ordered In₀.₂₅Al₀.₇₅Sb₀.₂₅As₀.₇₅ (P3m1, no. 156) | PBE0 | unit-cell volume 205.7 Å³ | number of atoms in the cell 8
La₃Fe₅HfO₁₄ (P321, no. 150) | PBE+U | unit-cell volume 319.2 Å³ | number of formula units Z 1
tin(IV) oxide (SnO₂) (I4/m, no. 87) | PET-OMat-S (machine-learned potential) | unit-cell volume (24 atoms) 377.6 Å³ | volume per atom 15.73 Å³
PbSnSe₃ (Amm2, no. 38) | r2SCAN meta-GGA | unit-cell volume (10 atoms) 331.6 Å³ | volume per atom 33.16 Å³
LaYCF (R3m, no. 160) | SevenNet-l3i5 (machine-learned potential) | unit-cell volume (hexagonal axes, Z = 3) 220.2 Å³
Sc₂InGaN₄ (P2/m, no. 10) | DFT-LDA | unit-cell volume 87.36 Å³ | number of formula units Z 1
CsZnAs (P6̄m2, no. 187) | HSE06 hybrid DFT | unit-cell volume 93.54 Å³ | number of formula units Z 1
Rb₂NaInI₄ (P2/m, no. 10) | DFT-LDA | unit-cell volume (Z = 1) 316.8 Å³
CdH2Cl2 (C2/m) | r2SCAN+rVV10 | unit-cell volume (Z = 2) 204.8 Å³
Er₇Ni₂Te₂ (Imm2, no. 44) | DFT (PBE) | unit-cell volume 564.3 Å³ | number of atoms in the cell 22
Sr₃Ru₄O₁₆ (P4̄, no. 81) | r2SCAN+U | unit-cell volume (Z = 1) 353.5 Å³ | volume per atom 15.37 Å³
TlGa₄AlP₆ (P3m1, no. 156) | r2SCAN+SOC | unit-cell volume (12 atoms) 256.1 Å³
PbZnSe₂ (P6₃mc, no. 186) | PET-MAD-S 1.6 (machine-learned potential) | unit-cell volume 241.9 Å³ | number of formula units Z 2
AuCuAg2 (P4/mmm) | DFT (PBEsol) | unit-cell volume 61.89 Å³ | number of atoms in the cell 4
Sr₂CaLaNi₈ (R3m, no. 160) | MACE-MPA-0 (machine-learned potential) | unit-cell volume (hexagonal axes, 36 atoms) 601.9 Å³
AuSnSbTe₃ (P2₁/m, no. 11) | DFT (PBEsol) | unit-cell volume (12 atoms) 347.0 Å³